Computed values

Ba2YScS5 (Cmc21) was studied in r2SCAN+rVV10 and r2SCAN, where its max. thickness-shear k² equals 1.6 %, its thin-film piezo coefficient e31f (max.) equals 0.13 C/m² and its largest piezoelectric energy harvesting (PEH) figure of merit equals 0.15 GPa.